DFT results

Within r²SCAN+U, SnNpBr6 in P-31c is found to have a magnetization M of 0.38 μ_B/atom.
NbKOI4 in C2 was studied in r²SCAN + SOC, where its SOC-induced valence-band spin splitting equals 45 meV, its spin splitting of the conduction band equals 8 meV and its spin-splitting strength α in the conduction band equals 0.11 eV Å.
Within DFT-r2SCAN, Co6SiGe3 in Cm (-3.6% uniaxial strain along [001]) is found to have a first-shell Si bond distance (max.) of 2.491 angstrom and an avg. transverse strain ε_T of 1.170 %.
Within G0W0 from r²SCAN, with spin-orbit coupling where it matters, at 300 K, SiC in P63 (start: r²SCAN, carriers: holes) is found to have a p-type DOS effective mass m_d* at the G₀W₀ level of 0.80 m0.